Computed values

[MACE-MPA-0 (machine-learned potential)] CaAg (#63): volume of the conventional unit cell (8 atoms) = 219.0 Å³, volume per atom = 27.38 Å³
[r²SCAN] ZnSnP2 (#160): volume of the conventional unit cell (hexagonal axes, 12 atoms) = 271.7 Å³
[MACE-MPA-0 (machine-learned potential)] BaCaPdO3 (#15): volume of the conventional unit cell (24 atoms) = 386.3 Å³, volume per atom = 16.10 Å³
[SevenNet-0 (machine-learned potential)] CsRbH2Cl4 (I422): volume of the conventional unit cell = 478.4 Å³, number of atoms in the cell = 16, volume per atom = 29.90 Å³
[r²SCAN] PbCd3Te4 (Cm): volume of the conventional unit cell (16 atoms) = 575.1 Å³, volume per atom = 35.94 Å³
[rVV10] rock-salt SrTe (Fm-3m): volume of the conventional unit cell = 304.0 Å³, number of atoms in the cell = 8
[r²SCAN+rVV10] W2SSe3 (P-1): volume of the conventional unit cell = 247.8 Å³, number of formula units Z = 2
[r²SCAN+rVV10] CuCrO4 (#63): volume of the conventional unit cell (Z = 4) = 273.4 Å³, volume per atom = 11.39 Å³
[r²SCAN] Hf3Zr2CoSn3 (#193): volume of the conventional unit cell (18 atoms) = 371.5 Å³
[PET-MAD-S 1.6+D3(BJ) (machine-learned potential)] TaNbO5 (Pmn21): volume of the conventional unit cell (Z = 2) = 193.4 Å³
[PBEsol] InAlO3 (C2/m): volume of the conventional unit cell = 221.6 Å³, number of formula units Z = 4
[r²SCAN+rVV10] LiCrCl3 (#9): volume of the conventional unit cell = 394.0 Å³, number of formula units Z = 4